DFT results

- powellite (CaMoO$_{4}$): PBE cell volume V 322.8 Å³, number of formula units Z 4
- Cu2Al2Se3S (Pm): r2SCAN cell volume V (8 atoms) 205.6 Å³
- ZrMoWTiO$_{8}$ (Pm): PET-OMat-S (machine-learned potential) (remark: doubtful: it relaxed to a cell whose proportions differ from the given one's by over 8%) cell volume V 147.1 Å³, number of atoms in the cell 12
- Mg$_{2}$HfGeO$_{6}$ (R3): HSE06 cell volume V (hexagonal axes) 314.1 Å³, number of formula units Z 3
- tetragonal PbBi$_{2}$Nb$_{2}$O$_{9}$: r2SCAN cell volume V 378.6 Å³, number of atoms in the cell 28
- TlCd$_{2}$InCl$_{8}$ (C2/m): r2SCAN+rVV10 cell volume V 655.9 Å³, number of formula units Z 2
- Pd$_{4}$GeSi (P-6m2): r2SCAN cell volume V 87.41 Å³, number of atoms in the cell 6
- Cs$_{2}$Pb$_{2}$Po(CO$_{3}$)F$_{2}$ (P-6m2): r2SCAN cell volume V (Z = 1) 262.6 Å³
- Nb8Ti3AlMo4 (Pm-3m): r2SCAN cell volume V (16 atoms) 270.9 Å³
- MgCdSe$_{2}$ (P-4m2): HSE06+D3 cell volume V 105.6 Å³, number of atoms in the cell 4
- L12 FePd$_{3}$: MEAM (force field) cell volume V (Z = 1) 56.92 Å³, volume per atom 14.23 Å³
- BeP2 (C2/c): r2SCAN cell volume V (Z = 16) 758.9 Å³
- WMoN$_{2}$ (Pmm2): MACE-MPA-0 (machine-learned potential) cell volume V 39.45 Å³, number of formula units Z 1
- SrZrO$_{3}$ (Imma): rigid-ion Morse (force field) cell volume V 282.0 Å³, number of formula units Z 4
- Na$_{2}$PbVCl$_{6}$ (R3): r2SCAN+U+rVV10 cell volume V (hexagonal axes) 746.7 Å³, number of formula units Z 3
- FeCoPdAu (Pmmm): PBEsol cell volume V 54.04 Å³, number of atoms in the cell 4
- CuInSe$_{2}$ (I-42m): HSE06 cell volume V 438.8 Å³, number of formula units Z 4
- NiAg$_{2}$O$_{4}$ (I4$_{1}$/a): PBE cell volume V 337.3 Å³, number of formula units Z 4
- Hg$_{5}$Se$_{4}$Te (R3m): PET-MAD-S 1.6 (machine-learned potential) cell volume V (hexagonal axes) 927.1 Å³, number of formula units Z 3
- alpha-MoB$_{2}$ (P6/mmm): PBE cell volume V 26.40 Å³, number of atoms in the cell 3, volume per atom 8.801 Å³
- SrLaCuO$_{4}$ (I4mm): r2SCAN cell volume V (14 atoms) 183.5 Å³
- Ga2S2Te (I41md): r2SCAN cell volume V 519.6 Å³, number of atoms in the cell 20, volume per atom 25.98 Å³
- Ti$_{2}$Mn$_{8}$AlGa (P-4m2): r2SCAN cell volume V 144.7 Å³, number of atoms in the cell 12
- NaSrBi$_{6}$ (Fm-3m): r2SCAN+rVV10 cell volume V 980.8 Å³, number of formula units Z 4, volume per atom 30.65 Å³
- BaPbC4N4S4 (C2): SevenNet-l3i5 (machine-learned potential) cell volume V 608.9 Å³, number of atoms in the cell 28
- CaAu$_{3}$AlSn (C2/c): r2SCAN cell volume V 521.8 Å³, number of formula units Z 4
- Ga4P3As (Amm2): PBEsol cell volume V 331.1 Å³, number of formula units Z 2
- CoTeO4 (P21/c): HSE06 cell volume V 133.7 Å³, number of atoms in the cell 12, volume per atom 11.14 Å³
- zinc-blende InSb (F-43m): MACE-MPA-0 (machine-learned potential) cell volume V (Z = 4) 289.0 Å³
- CsLiIn$_{2}$Br$_{8}$ (R32): r2SCAN+rVV10 cell volume V (hexagonal axes, 36 atoms) 1212 Å³, volume per atom 33.67 Å³
- In$_{2}$SeI$_{4}$ (I4/mmm): r2SCAN cell volume V 581.0 Å³, number of atoms in the cell 14
- Re2PtGa (Pmmm): MACE-MPA-0 (machine-learned potential) cell volume V 59.72 Å³, number of formula units Z 1